Simulation summary

* WHfMgO6 (P42nm), at 300 K: r²SCAN phonon thermal conductivity along the a axis 6.3 W/(m·K), lattice thermal conductivity κl in the b direction 6.3 W/(m·K), lattice thermal conductivity along the c axis 5.5 W/(m·K)
* W3CrS8 (P-6m2), at 600 K: r2SCAN+rVV10 (remark: metallic, and in good metals electrons carry most of the heat; the lattice part leaves out scattering by electrons, so may be too high) phonon thermal conductivity along the a axis 77 W/(m·K), lattice thermal conductivity κl in the b direction 77 W/(m·K), lattice thermal conductivity along the c axis 0.59 W/(m·K)
* columbite cobalt niobate, at 600 K: r2SCAN+U phonon thermal conductivity along the a axis 2.8 W/(m·K), lattice thermal conductivity κl in the b direction 2.7 W/(m·K), lattice thermal conductivity along the c axis 3.8 W/(m·K)
* V3GaZn2O8 (R-3), at 600 K: r2SCAN+U phonon thermal conductivity (κph) 10 W/(m·K), monoisotopic lattice thermal conductivity 10 W/(m·K), lattice thermal conductivity at a grain size of 100 nm 6.0 W/(m·K), phonon thermal diffusivity 2.9 mm²/s, CV/V 3.62 MJ/(m³ K), heat-capacity-weighted anharmonic linewidth-to-frequency ratio in percent 2.5
* Y2InSbO7 (Imma), at 300 K: r²SCAN phonon thermal conductivity along the a axis 2.7 W/(m·K), lattice thermal conductivity κl in the b direction 3.0 W/(m·K), lattice thermal conductivity along the c axis 2.3 W/(m·K)
* double perovskite strontium yttrium ruthenate, at 300 K: r²SCAN phonon thermal conductivity (κph) 3.1 W/(m·K), monoisotopic lattice thermal conductivity 3.1 W/(m·K), lattice thermal conductivity at a grain size of 100 nm 2.4 W/(m·K), phonon thermal diffusivity 1.3 mm²/s, CV/V 2.46 MJ/(m³ K), heat-capacity-weighted anharmonic linewidth-to-frequency ratio in percent 2.7
* ZnCu2SiTeSe3 (Cm), at 300 K: r²SCAN phonon thermal conductivity (κph) 5.3 W/(m·K), monoisotopic lattice thermal conductivity 5.3 W/(m·K), lattice thermal conductivity at a grain size of 100 nm 2.4 W/(m·K), phonon thermal diffusivity 3.1 mm²/s, CV/V 1.73 MJ/(m³ K), heat-capacity-weighted anharmonic linewidth-to-frequency ratio in percent 2.1
* Ba2I3Br (C2/m), at 300 K: r2SCAN+rVV10 phonon thermal conductivity along the a axis 0.62 W/(m·K), lattice thermal conductivity κl in the b direction 0.93 W/(m·K), lattice thermal conductivity along the c axis 0.54 W/(m·K)
* ZnBiO2F (P4mm), at 300 K: r2SCAN+rVV10 phonon thermal conductivity (κph) 4.5 W/(m·K), monoisotopic lattice thermal conductivity 4.5 W/(m·K), lattice thermal conductivity at a grain size of 100 nm 3.2 W/(m·K), phonon thermal diffusivity 1.8 mm²/s, CV/V 2.46 MJ/(m³ K), heat-capacity-weighted anharmonic linewidth-to-frequency ratio in percent 4.7
* MoWSe2S2 (P3m1), at 600 K: r2SCAN+rVV10 phonon thermal conductivity along the a axis 40 W/(m·K), lattice thermal conductivity κl in the b direction 40 W/(m·K), lattice thermal conductivity along the c axis 0.49 W/(m·K)
* CrRbSe2 (R3m), at 300 K: r²SCAN phonon thermal conductivity (κph) 4.4 W/(m·K), monoisotopic lattice thermal conductivity 4.5 W/(m·K), lattice thermal conductivity at a grain size of 100 nm 3.2 W/(m·K), phonon thermal diffusivity 2.8 mm²/s, CV/V 1.59 MJ/(m³ K), heat-capacity-weighted anharmonic linewidth-to-frequency ratio in percent 1.3
* Pr3Si2S8I (C2/c), at 600 K: r²SCAN phonon thermal conductivity (κph) 0.65 W/(m·K), monoisotopic lattice thermal conductivity 0.65 W/(m·K), lattice thermal conductivity at a grain size of 100 nm 0.59 W/(m·K), phonon thermal diffusivity 0.40 mm²/s, CV/V 1.63 MJ/(m³ K), heat-capacity-weighted anharmonic linewidth-to-frequency ratio in percent 5.2